| Formula | Space group | Case | Functional | ρ0λ within the basal plane [10⁻¹⁶ Ω m²] | Product of resistivity and electron mean free path along the c direction [10⁻¹⁶ Ω m²] | Elastic strain energy [meV/atom] | Stress along the uniaxial loading direction (positive for tension) [GPa] |
|---|---|---|---|---|---|---|---|
| Ag | Fm-3m | +0.8% uniaxial strain along [111] | SCAN | 8.434 | 8.473 | 0.257 | 0.865 |